Simulation summary

When NiAgPd3Al in P-6m2 is calculated with EAM (force field), the elastic stiffness c44 is 4.40 GPa and the Hill-averaged Poisson ratio is 0.440.
When rhombohedral Bi1 O6 Sc3 in #148 is calculated with MACE-MPA-0 (machine-learned potential), the elastic stiffness c44 is 45.80 GPa, the Hill-averaged Poisson ratio is 0.292, the longitudinal acoustic velocity (polycrystalline average) is 6.342 km s⁻¹, the transverse acoustic velocity vT in polycrystalline form is 3.438 km s⁻¹ and the θD from the mean sound velocity is 472.5 K.
We ran SevenNet-l3i5 (machine-learned potential) on tetragonal C1 N5 Zr6 in #123 and found that its elastic stiffness c44 is 103.4 GPa, its Hill-averaged Poisson ratio is 0.280, its longitudinal acoustic velocity (polycrystalline average) is 7.640 km s⁻¹, its transverse acoustic velocity vT in polycrystalline form is 4.225 km s⁻¹ and its θD from the mean sound velocity is 604.6 K.
We ran PET-OMat-S (machine-learned potential) on tetragonal Ag4 Mg1 Pd4 in #139 and found that its elastic stiffness c44 is 55.33 GPa, its Hill-averaged Poisson ratio is 0.336, its longitudinal acoustic velocity (polycrystalline average) is 4.141 km s⁻¹, its transverse acoustic velocity vT in polycrystalline form is 2.058 km s⁻¹ and its θD from the mean sound velocity is 270.2 K.
We ran SevenNet-0 (machine-learned potential) on AgLi2IrH6 in P-3m1 and found that its elastic stiffness c44 is 5.24 GPa and its Hill-averaged Poisson ratio is 0.331.
When tetragonal Ga1 Ir2 W1 in #123 is calculated with PET-OMat-S (machine-learned potential), the elastic stiffness c44 is 105.2 GPa, the Hill-averaged Poisson ratio is 0.303, the longitudinal acoustic velocity (polycrystalline average) is 4.760 km s⁻¹, the transverse acoustic velocity vT in polycrystalline form is 2.528 km s⁻¹ and the θD from the mean sound velocity is 343.1 K.
When tetragonal Nb1 W4 in #139 is calculated with SevenNet-0 (machine-learned potential), the elastic stiffness c44 is 23.83 GPa, the Hill-averaged Poisson ratio is 0.438, the longitudinal acoustic velocity (polycrystalline average) is 4.135 km s⁻¹, the transverse acoustic velocity vT in polycrystalline form is 1.377 km s⁻¹ and the θD from the mean sound velocity is 182.8 K.
When tetragonal Al1 Mn5 Si2 in #139 is calculated with DFT (PBEsol), the elastic stiffness c44 is 151.6 GPa, the Hill-averaged Poisson ratio is 0.283, the longitudinal acoustic velocity (polycrystalline average) is 7.123 km s⁻¹, the transverse acoustic velocity vT in polycrystalline form is 3.920 km s⁻¹ and the θD from the mean sound velocity is 583.9 K.
When SiGe in P-4m2 is calculated with PET-OMat-S (machine-learned potential), the elastic stiffness c44 is 63.35 GPa, the Hill-averaged Poisson ratio is 0.204, the empirically estimated Vickers hardness is 7.961 GPa, the longitudinal acoustic velocity (polycrystalline average) is 6.103 km s⁻¹, the transverse acoustic velocity vT in polycrystalline form is 3.721 km s⁻¹ and the θD from the mean sound velocity is 436.9 K.
When tetragonal Cu2 Sb1 Ti1 in #123 is calculated with PET-OMAD-S (machine-learned potential), the elastic stiffness c44 is 60.75 GPa, the Hill-averaged Poisson ratio is 0.292, the longitudinal acoustic velocity (polycrystalline average) is 4.916 km s⁻¹, the transverse acoustic velocity vT in polycrystalline form is 2.667 km s⁻¹ and the θD from the mean sound velocity is 359.6 K.
We ran r2SCAN meta-GGA on MoCu3S4 in P-43m (on the lattice of MoCu3Se4) and found that its elastic stiffness c44 is 16.84 GPa, its largest local spin magnetic moment μ_spin is 0.652 μ_B, its Hill-averaged Poisson ratio is 0.276, its longitudinal acoustic velocity (polycrystalline average) is 3.539 km s⁻¹, its transverse acoustic velocity vT in polycrystalline form is 1.969 km s⁻¹ and its θD from the mean sound velocity is 232.9 K.
When tetragonal Ga1 O2 S1 Y1 in #99 is calculated with SevenNet-0 (machine-learned potential), the elastic stiffness c44 is 26.05 GPa, the Hill-averaged Poisson ratio is 0.296, the longitudinal acoustic velocity (polycrystalline average) is 5.582 km s⁻¹, the transverse acoustic velocity vT in polycrystalline form is 3.003 km s⁻¹ and the θD from the mean sound velocity is 396.4 K.
We ran MACE-MPA-0 (machine-learned potential) on tetragonal Te3 Zr1 in #123 and found that its elastic stiffness c44 is 1.10 GPa and its Hill-averaged Poisson ratio is 0.419.
We ran MACE-MPA-0 (machine-learned potential) on hexagonal Mo1 N6 W5 in #187 and found that its elastic stiffness c44 is 189.8 GPa, its Hill-averaged Poisson ratio is 0.308, its longitudinal acoustic velocity (polycrystalline average) is 7.030 km s⁻¹, its transverse acoustic velocity vT in polycrystalline form is 3.704 km s⁻¹ and its θD from the mean sound velocity is 575.0 K.
When tetragonal Ag1 Al1 Li1 S4 Sc1 in #82 (constrained to the LiAgAlGaS4 lattice) is calculated with PET-OMat-S (machine-learned potential), the elastic stiffness c44 is 14.98 GPa, the Hill-averaged Poisson ratio is 0.404, the longitudinal acoustic velocity (polycrystalline average) is 4.952 km s⁻¹, the transverse acoustic velocity vT in polycrystalline form is 1.988 km s⁻¹ and the θD from the mean sound velocity is 242.6 K.
We ran SevenNet-l3i5 (machine-learned potential) on rhombohedral F6 Li1 Nb1 in #148 (remark: doubtful) and found that its elastic stiffness c44 is 21.34 GPa, its Hill-averaged Poisson ratio is 0.230, its longitudinal acoustic velocity (polycrystalline average) is 4.296 km s⁻¹, its transverse acoustic velocity vT in polycrystalline form is 2.545 km s⁻¹ and its θD from the mean sound velocity is 333.6 K.
When CdHg3S4 in R3m is calculated with r2SCAN meta-GGA, the elastic stiffness c44 is 13.09 GPa, the Hill-averaged Poisson ratio is 0.382, the longitudinal acoustic velocity (polycrystalline average) is 3.439 km s⁻¹, the transverse acoustic velocity vT in polycrystalline form is 1.503 km s⁻¹ and the θD from the mean sound velocity is 170.5 K.
When tetragonal Al1 As1 In2 P2 in #119 is calculated with GFN1-xTB (tight binding), the elastic stiffness c44 is 26.19 GPa, the Hill-averaged Poisson ratio is 0.347, the empirically estimated Vickers hardness is 3.389 GPa, the longitudinal acoustic velocity (polycrystalline average) is 4.664 km s⁻¹, the transverse acoustic velocity vT in polycrystalline form is 2.259 km s⁻¹ and the θD from the mean sound velocity is 259.3 K.
When hexagonal Fe3 Ga1 Si2 in #191 is calculated with MACE-MPA-0 (machine-learned potential), the elastic stiffness c44 is 77.89 GPa, the highest phonon frequency at q = 0 for the cell used in the calculation is 341.0 1/cm, the Hill-averaged Poisson ratio is 0.260, the longitudinal acoustic velocity (polycrystalline average) is 6.349 km s⁻¹, the transverse acoustic velocity vT in polycrystalline form is 3.618 km s⁻¹ and the θD from the mean sound velocity is 501.3 K.
We ran r2SCAN meta-GGA on Zn2PCl in I-42d and found that its elastic stiffness c44 is 21.81 GPa, its highest phonon frequency at q = 0 for the cell used in the calculation is 421.8 1/cm and its Hill-averaged Poisson ratio is 0.342.
When cubic Sc3 Sn1 in #221 (constrained to the Ti3Sn lattice) is calculated with DFT-LDA, the elastic stiffness c44 is 95.38 GPa, the Hill-averaged Poisson ratio is 0.324, the longitudinal acoustic velocity (polycrystalline average) is 6.336 km s⁻¹, the transverse acoustic velocity vT in polycrystalline form is 3.232 km s⁻¹ and the θD from the mean sound velocity is 420.6 K.